{"compound": "Rb3NaNp2Se6", "space_group": "C2/m", "method": "r2SCAN+rVV10", "electron effective mass along the a axis [m_e]": 26, "me* along b [m_e]": 28}
{"compound": "Sr5P3F", "space_group": "P63/mcm", "method": "r2SCAN+rVV10", "electron eff. mass (ab plane) [m_e]": 1.5, "electron mass parallel to the c-axis [m_e]": 0.43}
{"compound": "NH4Fe(SO4)2·2H2O", "space_group": "P1", "method": "r2SCAN+U+rVV10", "electron effective mass along the a axis [m_e]": 10}
{"compound": "Ho(OH)S", "space_group": "P21/m", "method": "DFT (r2SCAN)", "me* along b [m_e]": 0.85, "effective mass mn* for electrons 7° away from the c axis [m_e]": 1.1, "CB effective mass me* at 7° from the a* direction [m_e]": 1.4}
{"compound": "C5H2N4", "space_group": "Pca21", "method": "r2SCAN+rVV10", "me* along b [m_e]": 11, "electron mass parallel to the c-axis [m_e]": 11, "electron effective mass along the a axis [m_e]": 14}
{"compound": "Tl2BiAuCl6", "space_group": "P1", "method": "r2SCAN+rVV10", "electron effective mass at 12° from the normal to the ab plane [m_e]": 0.35, "conduction-band effective mass at 6° from the a axis [m_e]": 0.83, "me* at 5° from the (010) plane normal [m_e]": 1.6}
{"compound": "K2MoO3S", "space_group": "C2/m", "method": "DFT (r2SCAN)", "me* along b [m_e]": 3.6, "electron effective mass at 10° from the normal to the ab plane [m_e]": 7.8, "conduction-band effective mass at 10° from the a axis [m_e]": 16}
{"compound": "NaCuZrTe3", "space_group": "Pnma", "method": "r2SCAN+rVV10", "me* along b [m_e]": 0.28, "electron effective mass along the a axis [m_e]": 1.9, "electron mass parallel to the c-axis [m_e]": 6.2}